Simulation summary

formula; symmetry; case; functional; remark; result; experiment
Ag3Ce2NaS6; C2/m, monoclinic; -; r²SCAN shifted to the HSE06 gap; -; "calculated onset energy in excess of the band gap E_g 0.07 eV; photon energy hν at the 10 per micron onset of direct absorption 1.65 eV; coefficient of direct absorption for 589 nm light 31 per μm; photovoltaic efficiency limit of a 0.5 μm film from direct optical transitions 30.7 %"; -
B2La2MgRh5; P4/mbm, tetragonal; -; r2SCAN; -; "ε_1 at 633 nm 3.0; imaginary part of the dielectric function at 633 nm 16"; -
Ir2NiPt2Rh4; C2/m, monoclinic; 193Ir Mössbauer spectrum; r2SCAN; -; δ_IS (Ir, rel. to Ir metal) 0.35 mm/s; -
TeZn; F-43m, cubic; +1.5% shear strain between [110] and [001]; PBEsol; -; "minimum optical phonon frequency ω_min at the Γ point (imaginary modes negative) 180.7 cm-1; lattice thermal conductivity at room temperature, averaged over x, y and z 22.86 W/(m·K); κ_l,avg (300 K, no isotope scattering) 24.18 W/(m·K)"; unstrained TeZn (F-43m): thermal conductivity = 0.18 W/(cm K) (300 K, lattice part)
Br5CoCs3(101) surface; I4/mcm, tetragonal; outermost layer half a plane of Br, subsurface Br and Cs, from the bulk band edges; HSE06; -; E_vac − E_CBM 2.98 eV; -
huntite-type B4Fe3LaO12(10-11) surface; -; outermost layer O, subsurface O and B, from the bulk band edges; HSE06; -; E_vac − E_CBM 3.83 eV; -
GeSe2; Ibam, orthorhombic; n-type carriers; r²SCAN+SOC; -; "S at carrier concentration 1e+18 cm⁻³ and T = 600 K -492 μV K⁻¹; S at carrier concentration 1e+19 cm⁻³ and T = 600 K -296 μV K⁻¹; S at carrier concentration 1e+20 cm⁻³ and T = 600 K -124 μV K⁻¹"; -
Ca2LaNi; Cmcm, orthorhombic; -; r2SCAN; -; calculated density 3.67 g/cm3; -
Tl2Mg3Te4; P-3m1; -; r²SCAN+rVV10; -; compression modulus 28 GPa; -
K2AgAs; Cmcm; -; r²SCAN+SOC; -; Seebeck coefficient S (undoped, DOS scattering, 900 K) -829 μV K⁻¹; -
Cu3MnSe4; I-42m, tetragonal; at 300 K; r2SCAN; -; "50% quantile of the κ_L-weighted phonon frequency distribution for a 100 nm grain size 39 cm-1; 90% quantile of the κ_L-weighted phonon frequency distribution for a 100 nm grain size 92 cm-1"; -
CsCu4RbS8V2; Pm, monoclinic; -; r2SCAN; -; ΔH_f -1.02 eV atom⁻¹; -
Br6CdRb2Tl2; C2/m, monoclinic; -; r²SCAN+rVV10; -; "b-axis electron effective mass 0.43 m0; electron effective mass along a direction 3° from [101] 0.58 m0; electron effective mass along a direction 3° from [10−1] 4.6 m0"; -
cubic Laves phase HfNi2; -; -; r2SCAN; -; ΔH_f -0.46 eV atom⁻¹; -
Al2CaO8Si2; P-3, trigonal; -; r²SCAN+D3(BJ)-ATM; -; ΔH_f -3.27 eV atom⁻¹; Al2CaO8Si2 (hexagonal anorthite): formation enthalpy = -4222.6 kJ/mol (single crystal)
AuNiZr4; P4/mcc, tetragonal; -; r2SCAN; -; "R at λ = 450 nm 53 %; R at λ = 550 nm 60 %; R at λ = 633 nm 64 %; R at λ = 650 nm 65 %"; -
C7H16N6O3; P-1, triclinic; -; r²SCAN+rVV10; -; "m_e* at 13° from b 0.90 m0; electron effective mass along a direction 12° from [111] 2.9 m0; electron effective mass along a direction 17° from [10−1] 4.9 m0"; -
amorphous Si27.7Al9.2O50.4N12.6; -; -; r²SCAN+rVV10; "a learned potential made the glass; this method failed its lab check; its conductivities tend to be low"; "Allen-Feldman thermal conductivity at room temperature 0.951 W/(m·K); 300 K thermal diffusivity 0.523 mm²/s"; -
C4H8I2N4Zn; P21/c, monoclinic; -; r²SCAN+rVV10; -; "nearest-neighbour bond length d(N–H) 1.02 Å; nearest-neighbour bond length d(C–H) 1.09 Å; nearest-neighbour bond length d(C–N) 1.32 Å; nearest-neighbour bond length d(Zn–N) 2.01 Å; nearest-neighbour bond length d(Zn–I) 2.56 Å"; -
Ca3Be2Si3; Cmcm; -; PBEsol; -; "calculated density 2.36 g/cm3; electronic DOS g(E_F) 0.44 per eV per atom"; -
SrMgAsF; P4/nmm; at 600 K; r2SCAN; -; "κ_lat (a axis) 3.2 W/(m·K); b-axis lattice thermal conductivity 3.2 W/(m·K); κ_L,c 1.4 W/(m·K)"; -
Ga3Os; P42/mnm, tetragonal; -; r2SCAN; -; "averaged Os self-IFC 337 N/m; averaged Ga self-IFC 137 N/m"; -
Ag2Sn2Y; I4/mmm, tetragonal; -; r2SCAN; -; "⟨V_Bader⟩(Y) 18.8 Å3; ⟨V_Bader⟩(Ag) 21.4 Å3; ⟨V_Bader⟩(Sn) 27.6 Å3"; -
hilgardite-type B5IO9Pb2; -; -; r2SCAN; -; conduction-band effective mass 1.90 m0; -
C2Ge2NbTa3; P3m1, trigonal; -; r2SCAN; -; "R at λ = 450 nm 49 %; R at λ = 550 nm 50 %; R at λ = 633 nm 54 %; R at λ = 650 nm 55 %"; -
Cl5FOsRb2; I4mm, tetragonal; -; r²SCAN+rVV10; -; "nearest-neighbour bond length d(Os–F) 1.92 Å; nearest-neighbour bond length d(Os–Cl) 2.29 Å; nearest-neighbour bond length d(Rb–Cl) 3.41 Å"; -
BCuS2; I-42d, tetragonal; -; derived from a search for surface states (r²SCAN+rVV10); -; surface-to-bulk band gap ratio (semilocal DFT) 79 %; -
CrSnAsO6; P42nm; -; r²SCAN+U; -; "rms vibrational amplitude of chromium in the c direction at 298 K 0.047 Å; u_rms of Cr perpendicular to c at 298 K 0.054 Å; rms vibrational amplitude of tin in the c direction at 298 K 0.046 Å; u_rms of Sn perpendicular to c at 298 K 0.054 Å; rms vibrational amplitude of arsenic in the c direction at 298 K 0.044 Å; u_rms of As perpendicular to c at 298 K 0.051 Å"; -
N8Na4Np3Zn; R-3m, rhombohedral; -; r2SCAN; -; "Np-projected spin moment magnitude from a calculation with spin-orbit coupling 0.99 μB; net spin magnetisation including spin-orbit coupling 0.93 μB per formula unit"; -
Ti; P6/mmm; -; AM05; without LO-TO splitting; maximum zone-center phonon frequency (no LO-TO splitting) 226 cm-1; -
AsMoSb; Cmc21, orthorhombic; -; PET-MAD-S 1.6 (machine-learned potential); -; "polycrystalline shear modulus in the Voigt-Reuss-Hill approximation 97.76 GPa; Young's modulus (Voigt–Reuss–Hill average) 234.1 GPa; Poisson's ratio ν_H in the Hill approximation 0.197; longitudinal acoustic velocity (polycrystalline average) 5.598 km s⁻¹; v_t (polycrystal) 3.438 km s⁻¹; θ_D from the mean sound velocity 419.1 K"; -
As2Ba2Sr; P-3m1, trigonal; -; r2SCAN; -; conduction-band effective mass 0.42 m0; -